Simulation summary

With r2SCAN+rVV10, we obtain for K2TeI6 in P21/c a unit cell volume of 740.2 Å³ and a number of formula units Z of 2.
Calculations on Cu4AgNi in P-3m1 with EAM (force field) yield a unit cell volume (6 atoms) of 77.20 Å³ and a volume per atom of 12.87 Å³.
With LDA, we obtain for ZnTiZr4 in P4/mmm a unit cell volume (6 atoms) of 114.9 Å³.
With rev-vdW-DF2, we obtain for AuAgBr4 in C2/c a unit cell volume of 674.4 Å³, a number of formula units Z of 4 and a volume per atom of 28.10 Å³.
Calculations on Sn2Sc6ON in Fm-3m with r²SCAN yield a unit cell volume (Z = 4) of 699.6 Å³.
Calculations on L21 TiFe2Si with r2SCAN+rVV10 yield a unit cell volume of 178.7 Å³, a number of atoms in the cell of 16 and a volume per atom of 11.17 Å³.
Calculations on TiAlNdCaO6 in Pc with r²SCAN yield a unit cell volume (20 atoms) of 218.6 Å³ and a volume per atom of 10.93 Å³.
Calculations on gallium(III) phosphide (GaP) in P-6m2 with PBEsol yield a unit cell volume (Z = 1) of 34.04 Å³.
With PET-OMAD-S+D3(BJ) (machine-learned potential), we obtain for YZnPS in R-3m a unit cell volume (hexagonal axes) of 480.6 Å³ and a number of formula units Z of 6.
With r²SCAN, we obtain for PbRbCsS3 in P-1 a unit cell volume of 433.4 Å³ and a number of atoms in the cell of 12.
Calculations on CrCS in Pmn21 with PBEsol yield a unit cell volume of 64.45 Å³ and a number of atoms in the cell of 6.
Calculations on SnAl3CdAs5 in P1 with r²SCAN yield a unit cell volume of 248.3 Å³ and a number of formula units Z of 1.
Calculations on Cu2CsCl3 in Cmcm with PBEsol yield a unit cell volume (Z = 4) of 611.5 Å³.
Calculations on sodium lanthanum oxide (NaLaO2) in I41/amd with r²SCAN yield a unit cell volume of 263.0 Å³ and a number of atoms in the cell of 16.
With PBE, we obtain for TbFeNi2Sn2 in Amm2 a unit cell volume of 641.2 Å³ and a number of formula units Z of 6.
With r2SCAN+rVV10, we obtain for GaBiCl4 in C2/c a unit cell volume (Z = 4) of 753.4 Å³.
With r²SCAN, we obtain for Sn3La4Ge in Cm a unit cell volume (16 atoms) of 496.2 Å³.
With rev-vdW-DF2, we obtain for Sn4SSeTe2 in Pm a unit cell volume of 233.6 Å³, a number of formula units Z of 1 and a volume per atom of 29.20 Å³.
With PET-OMat-S (machine-learned potential), we obtain for SnSi4 in R-3m a unit cell volume (hexagonal axes) of 695.3 Å³, a number of formula units Z of 6 and a volume per atom of 23.18 Å³.
Calculations on CsK2Cr2F9 in P-62c with PBE+U yield a unit cell volume of 490.6 Å³ and a number of atoms in the cell of 28.
Calculations on TiCu2Ru in F-43m with PET-OMat-S (machine-learned potential) yield a unit cell volume of 215.8 Å³, a number of formula units Z of 4 and a volume per atom of 13.49 Å³.
Calculations on Mn8LiGe3 in Imm2 with r²SCAN yield a unit cell volume (24 atoms) of 332.4 Å³ and a volume per atom of 13.85 Å³.
Calculations on Pb8Ti8O23 in Pm with r2SCAN+U yield a unit cell volume (39 atoms) of 520.3 Å³ and a volume per atom of 13.34 Å³.
Calculations on Sn2GaIn3 in Cmmm with r²SCAN yield a unit cell volume of 320.6 Å³ and a number of formula units Z of 2.
With PET-MAD-S 1.6 (machine-learned potential), we obtain for Zn3CdSe4 in P3m1 a unit cell volume of 193.5 Å³ and a number of formula units Z of 1.
Calculations on Sc4PdCu2Ga in R-3m with PBEsol yield a unit cell volume (hexagonal axes, 24 atoms) of 413.0 Å³.
With MS1, we obtain for MoSi2C3 in I-4m2 a unit cell volume of 135.6 Å³ and a number of atoms in the cell of 12.
With PET-OMAD-S (machine-learned potential), we obtain for magnesium metavanadate (MgV2O6) in C2/m a unit cell volume (Z = 2) of 236.0 Å³ and a volume per atom of 13.11 Å³.
With PBEsol, we obtain for Ba2Sr6Mg in Immm a unit cell volume (18 atoms) of 882.2 Å³.
With SevenNet-l3i5 (machine-learned potential), we obtain for Ir3PdYb2 in R-3m a unit cell volume (hexagonal axes, Z = 3) of 325.0 Å³.
With PBEsol, we obtain for Al2ZnTa in I-4m2 a unit cell volume of 122.8 Å³, a number of formula units Z of 2 and a volume per atom of 15.34 Å³.
With r2SCAN+rVV10, we obtain for CuCN2 in P21/c a unit cell volume of 160.2 Å³ and a number of formula units Z of 4.